r²SCAN gives CaMgGa (space group P-62m) a CIE L* of 82, a CIELAB a* of 3, a color parameter b* of 0.00 and a C*_ab of 3.
r²SCAN + SOC predicts that MnPd12Pt3 (space group #123) has a magnetocrystalline anisotropy K of -0.39 MJ/m³, a MAE of -0.58 meV per magnetic atom and a spin contribution to the magnetization of 0.42 T.
RS-DDH predicts that C2H9N4O4As (space group #9) (on the lattice of C2H9N4O4P) has a computed E_gap of 8.30 eV.
r²SCAN+rVV10 gives MgTi2O5(110) (Cmcm) grown on YScO3(110) (Pnma) an ideal work of separation of 1.62 J/m², a shortest distance across the interface of 1.78 angstrom and an interface dipole (ID) of 1.47 eV.
r²SCAN predicts that VNi12Cu3 (space group P4/mmm) has a heat of formation of -0.02 eV atom⁻¹.
HSE predicts that NiGeN2 (space group #194) has a heat of formation of 0.65 eV atom⁻¹.
r²SCAN+rVV10 predicts that Ta2Ni(101) (I4/mcm) grown on Li3N(11-20) (P6/mmm) has a shortest distance across the interface of 1.93 angstrom.
r²SCAN gives CuInGa (space group #129) a hyperbolic window width of 0.00 eV and an avg. Im ε_inter for λ from 800 to 2500 nm of 35.
GGA-PBEsol gives Hf4AlC2As (space group #187) a minimum optical phonon frequency ω_min at the Γ point (imaginary modes negative) of 64.01 cm-1, a phonon contribution to the basal-plane electrical resistivity at room temperature of 21.53 micro-ohm cm, an e-ph resistivity at room temperature (I ∥ c) of 54.59 micro-ohm cm, an electron-phonon interaction constant lambda of 0.393 and a mean free path l_e of conduction electrons at room temperature of 6.061 nm.
r²SCAN gives selenium dissolved at low concentration in lautite (CuAsS) (space group #62) (remark: it replaces S) an E_sol at the solubility limit of 0.03 eV and a volume change of 5.9 Å³ per solute atom.
r²SCAN gives SrAg5 (space group #191) (remark: metallic, and in good metals electrons carry most of the heat) a κ_e (Wiedemann–Franz, 300 K) of 94 W/mK, a B/G of 2.94, a longitudinal speed of sound of 3.57 km/s, a transverse elastic wave velocity v_t of 1.72 km/s, an average elastic wave velocity v_m of 1.94 km/s, a Debye temperature of 207 K and a lower limit of lattice thermal conductivity of 0.50 W/mK.
r²SCAN+rVV10 predicts that Tl2TcBr4Cl2 (space group C2/m) has an E_hull of 0.0 meV atom⁻¹, a cohesive energy E_c of 3.17 eV atom⁻¹, a ρ_calc of 5.85 g/cm³ and a formation energy per atom including spin-orbit coupling of -0.914 eV atom⁻¹.
GGA-PBEsol gives B5P3NSb (space group #160) a cell volume per atom of 11.7 Å^3/atom.
r²SCAN gives Ti4MnFe3 (space group #123) a bulk modulus K of 167 GPa.
r²SCAN predicts that Ca4As2N (space group #139) has a 4s orbital population per As atom (occupied states) of 1.8, a centroid of the occupied As 4s PDOS (E_F = 0) of -9.15 eV, a 4p orbital population per As atom (occupied states) of 4.8, a centroid of the occupied As 4p PDOS (E_F = 0) of -0.96 eV, a 2p orbital population per N atom (occupied states) of 4.8 and a centroid of the occupied N 2p PDOS (E_F = 0) of -1.19 eV.
r²SCAN+rVV10 predicts that C9H14N2O2 (space group #4) has an electron effective mass of 3.90 m0.
r²SCAN predicts that the (110) surface of L12 Ni3Ge (space group Pm-3m) (ending in NiGe over 2 Ni and, on the other side, ending in 2 Ni over NiGe) has an averaged surface energy E_surf of 2.20 J/m² and an average of the principal surface stresses (mean of both faces, tension positive) of 1.4 N/m.
r²SCANh predicts that Ba2CrOsO6 (space group #186) has a band gap calculated with the r2SCANh hybrid functional of 2.28 eV and a r²SCANh direct–fundamental gap difference of 0.42 eV.
HSE06@PBE predicts that Zn4S2SeTe (space group #156) (+1% uniaxial strain along [0001]) has a computed minimum direct energy gap of 1.032 eV.
r²SCAN+rVV10 with HSE06 band edges gives Zr on Dy's site in DyAl3Cl12 (space group P3112) a N_unpaired (excluding 4f, q = +1) of 0.00, a N_unpaired (excluding 4f, q = 0) of 1 and a N_unpaired (excluding 4f, q = -1) of 2.
HISS gives the Ga2AlN2P(100) surface (space group #44) (8.5 Å film) a computed E_gap of 3.13 eV.
r²SCAN predicts that Sc2Se3 (space group C2/m) has an energy separation between the two highest valence bands of 0.00 eV.
MACE-MPA-0 (machine-learned potential) predicts that NiAs-type niobium(II) sulfide (+3% biaxial strain in the (10-10) plane, other dimensions held) has a strain energy of 42.87 meV atom⁻¹ and an average in-plane normal stress (+ tensile, − compressive) of 12.77 GPa.
GGA-PBEsol predicts that InGa2Bi3 (space group #119) has a bulk modulus K of 40 GPa.